Compound & Space group & Method & Remark & Result \\
\hline
indium aluminum sulfide InAlS$_{2}$ & #140 & DFT-HSE06 & - & unit cell volume 375.4 Å³; number of atoms in the cell 16 \\
sodium tetrahydroborate (NaBH$_{4}$) & #137 & DFT-PBEsol & doubtful & volume of the conventional unit cell (Z = 2) 102.8 Å³ \\
Cl6 Cs1 K1 Na1 U1 & #216 & DFT-r2SCAN & - & conventional cell volume 1283 Å³; number of formula units Z 4 \\
lanthanum gold sulfide LaAu$_{3}$S$_{3}$ & #70 & r²SCAN+rVV10 & - & conventional cell volume (Z = 16) 2718 Å³ \\
lanthanum scandium oxide La$_{5}$ScO$_{9}$ & #8 & DFT-r2SCAN & - & unit-cell volume (Z = 2) 478.8 Å³; volume per atom 15.96 Å³ \\
H1 Rb1 Te1 & #11 & DFT-PBEsol & - & volume of the unit cell (6 atoms) 197.1 Å³ \\
Ce2 O2 Sb1 & #139 & DFT-PBEsol & - & cell volume 194.9 Å³; number of atoms in the cell 10 \\
Ba$_{4}$CuAu$_{3}$ intermetallic & #187 & PET-OMAD-S (machine-learned potential) & - & unit cell volume 301.6 Å³; number of atoms in the cell 8 \\
scandium aluminum nitride Sc$_{4}$AlN$_{5}$ & #12 & DFT (LDA) & - & unit cell volume 207.3 Å³; number of atoms in the cell 20 \\
Zn$_{4}$Ag$_{3}$ intermetallic & #139 & PET-OMat-S (machine-learned potential) & - & cell volume 225.0 Å³; number of formula units Z 2; volume per atom 16.07 Å³ \\
Mg3Sb2P4 & P-43m & MACE-MPA-0 (machine-learned potential) & - & conventional cell volume (Z = 1) 229.9 Å³ \\
Cd1 Cu2 Se4 Si1 & #31 & DFT-r2SCAN & - & conventional cell volume 359.2 Å³; number of formula units Z 2 \\
molybdenum tungsten sulfide Mo$_{3}$WS$_{8}$ & #44 & GFN1-xTB (tight binding) & doubtful: it relaxed to a cell whose proportions differ from the given one's by over 8% & cell volume (24 atoms) 421.7 Å³ \\
V2Ir3Hg & P4/mmm & PET-OMAD-S (machine-learned potential) & - & conventional cell volume (6 atoms) 87.28 Å³ \\
Hf$_{3}$In intermetallic & #139 & DFT-r2SCAN & - & unit cell volume (Z = 2) 174.2 Å³; volume per atom 21.77 Å³ \\
magnesium beryllium selenide MgBeSe$_{2}$ & #186 & DFT-PBE & - & cell volume V (Z = 2) 175.6 Å³ \\
rhombohedral perovskite mercury titanate & #167 & DFT-r2SCAN & - & unit-cell volume (hexagonal axes, Z = 6) 342.6 Å³ \\
Ba2 Ga1 O6 Sb1 & #225 & B3PW91 & - & cell volume (Z = 4) 525.8 Å³ \\
strontium calcium lead telluride SrCaPb$_{2}$Te$_{4}$ & #65 & DFT-PBEsol & - & unit-cell volume 536.5 Å³; number of atoms in the cell 16; volume per atom 33.53 Å³ \\
InGaP2 & P3m1 & DFT-PBE & - & volume of the conventional unit cell (4 atoms) 94.44 Å³ \\
Ge1 O6 Sn1 Zn2 & #146 & PET-OMat-S (machine-learned potential) & - & volume of the unit cell (hexagonal axes, 30 atoms) 333.8 Å³ \\
Ca1 O6 Pb1 Ti1 Zr1 & #6 & MACE-MPA-0 (machine-learned potential) & doubtful: it relaxed to a cell whose proportions differ from the given one's by over 8% & conventional cell volume 146.8 Å³; number of atoms in the cell 10 \\
YRuGa4 & P21/m & DFT-r2SCAN & - & unit cell volume 211.7 Å³; number of atoms in the cell 12 \\
cubic CdO2 & Pa-3 & r²SCANh & - & unit cell volume (Z = 4) 148.6 Å³ \\